DFT results

Nb3W4Mo4, (100)-oriented film, thickness ≈ 14 Å, indices referred to the ordered cell, Co substituted for the outermost W | hybrid DFT (HSE06) | computed energy gap: 0.0 eV
KAg2ReBr8 (P-1) | hybrid DFT (HSE06) | computed energy gap: 0.5 eV
Cu6GeMoS8 (F-43m) | hybrid DFT (HSE06) | computed energy gap: 0.6 eV
Hg3SbBr (R-3c) | hybrid DFT (HSE06) | computed energy gap: 0.0 eV